With r2SCAN, we obtain for Cs24Pr8Sb15O45(BO3) (space group P3m1) a unit cell volume of 2223 Å³ and a number of atoms in the cell of 96.
With LDA, we obtain for body-centered tetragonal ZnO a volume of the conventional unit cell (8 atoms) of 95.05 Å³.
With r2SCAN, we obtain for AlGa3H12 (space group R-3m) a unit cell volume (hexagonal axes) of 574.3 Å³, a number of atoms in the cell of 48 and a volume per atom of 11.97 Å³.
Calculations on MoRu2Si (space group P4/mmm) with SCAN+rVV10 yield a conventional cell volume (Z = 1) of 53.01 Å³ and a volume per atom of 13.25 Å³.
Calculations on Ac5Ni6Rh4B10C5 (space group I-4m2) with r2SCAN yield a unit cell volume (60 atoms) of 768.6 Å³ and a volume per atom of 12.81 Å³.
Calculations on V3Zn3N (space group Fd-3m) with r2SCAN yield a cell volume V (112 atoms) of 1334 Å³ and a volume per atom of 11.91 Å³.
With r2SCAN, we obtain for NiRu2Os7Cu6Zn2H2 (space group P3m1) a unit cell volume (20 atoms) of 242.2 Å³ and a volume per atom of 12.11 Å³.
Calculations on wurtzite GaN (space group P63mc) with LDA yield a conventional cell volume (4 atoms) of 44.89 Å³.
Calculations on NiPdF6 (space group R-3) with r2SCAN yield a unit-cell volume (hexagonal axes) of 279.1 Å³ and a number of formula units Z of 3.
With r2SCAN, we obtain for Gd4Zr3O12 (space group P1) a unit-cell volume (19 atoms) of 256.1 Å³.
With HSE06, we obtain for Zn2GaO2N (space group P63mc) a volume of the conventional unit cell (Z = 2) of 140.6 Å³.
With PBEsol, we obtain for PdAuIn (space group Imma) a cell volume V (12 atoms) of 243.3 Å³.
Calculations on BaHg2Si2Se7 (space group Pc) with PET-MAD-S 1.6 (machine-learned potential) yield a unit cell volume of 736.6 Å³ and a number of formula units Z of 2.
Calculations on GeSSe (space group P3m1) with r2SCAN+D3(BJ) yield a unit cell volume (Z = 1) of 63.66 Å³ and a volume per atom of 21.22 Å³.
Calculations on Rb4CoBr6 (space group Cc) with r2SCAN+U+rVV10 yield a cell volume of 1622 Å³ and a number of formula units Z of 4.
Calculations on Lu2Ni2Ge (space group Immm) with r2SCAN yield a unit cell volume (10 atoms) of 170.7 Å³.
Calculations on Mn4CoTe6 (space group R-3) with PET-OMat-S (machine-learned potential) yield a unit cell volume (hexagonal axes) of 759.4 Å³ and a number of formula units Z of 3.
Calculations on HfTiSnS6 (space group R3) with vdW-DF3-opt1 yield a unit cell volume (hexagonal axes, 27 atoms) of 573.8 Å³ and a volume per atom of 21.25 Å³.
With MACE-MPA-0 (machine-learned potential), we obtain for Cu3Zn (space group Pmmm) a unit cell volume of 49.97 Å³, a number of formula units Z of 1 and a volume per atom of 12.49 Å³.
Calculations on CdS (space group Cm) with r2SCAN yield a unit-cell volume of 407.4 Å³ and a number of atoms in the cell of 16.
Calculations on Mn2NbV3O12 (space group Pm) with r2SCAN+U yield a volume of the unit cell (Z = 1) of 209.7 Å³.
With r2SCAN+U, we obtain for Li3FeO4 (space group I-43m) a unit cell volume of 524.2 Å³, a number of formula units Z of 8 and a volume per atom of 8.190 Å³.
Calculations on NiSb2 (space group Pnnm) with MACE-MPA-0 (machine-learned potential) yield a cell volume of 129.7 Å³ and a number of formula units Z of 2.
Calculations on GeSiO4 (space group C2) with r2SCAN yield a volume of the unit cell of 469.8 Å³ and a number of atoms in the cell of 36.